DFT results

- ScCoNiAl (F-43m): DFT-r2SCAN imaginary part of the interband dielectric function at 0.5 eV 23, imaginary part of the interband dielectric function at 0.75 eV 28, imaginary part of the interband dielectric function at 1 eV 27, imaginary part of the interband dielectric function at 1.25 eV 26, imaginary part of the interband dielectric function at 1.5 eV 21, imaginary part of the interband dielectric function at 2 eV 18